DFT results

antifluorite Li2Te [Fm-3m], (001) plane strained biaxially by -1% by PBEsol+D3(BJ) (remark: without LO-TO splitting) -> highest Γ-point phonon frequency 344 cm^-1
gold chromium telluride AuCrTe2 [R-3m] by r2SCAN+rVV10 -> Te 5p orbital occupancy per atom 4.5, occupied Te 5p band centre relative to the VBM -3.53 eV